Computed values

* CaYPt2 [Fm-3m, #225]: SevenNet-l3i5 (machine-learned potential) conventional cell volume (Z = 4) 340.9 Å³, volume per atom 21.30 Å³
* K2CuNbS4 [Fddd, #70]: PET-MAD-S 1.6 (machine-learned potential) conventional cell volume 1695 Å³, number of formula units Z 8, volume per atom 26.48 Å³
* ScAl3C3 [P63/mmc, #194]: LDA conventional cell volume 158.0 Å³, number of formula units Z 2, volume per atom 11.28 Å³
* WPt2Se4Te2 [C2/m, #12]: rVV10 conventional cell volume 437.0 Å³, number of atoms in the cell 18, volume per atom 24.28 Å³
* Ge2CuS3 [P-3m1, #164]: WC conventional cell volume 100.9 Å³, number of atoms in the cell 6
* SmGa [Cmcm, #63]: r²SCAN conventional cell volume (8 atoms) 202.6 Å³
* LaTi2Rh2 [Fmmm, #69]: mBEEF conventional cell volume (Z = 4) 393.0 Å³
* KAc2I7 [Cmmm, #65]: r2SCAN+rVV10 conventional cell volume (20 atoms) 1070 Å³
* Ta2ZrS2Se4 [P3m1, #156]: LDA conventional cell volume 191.8 Å³, number of formula units Z 1
* NbCrN [P4/nmm, #129]: GGA-PBEsol conventional cell volume (Z = 2) 65.29 Å³, volume per atom 10.88 Å³
* Na3AuS2 [R-3c, #167]: r²SCAN conventional cell volume (hexagonal axes, Z = 6) 833.0 Å³
* Mg4ZnO5 [I4/mmm]: GGA-PBE conventional cell volume 194.2 Å³, number of formula units Z 2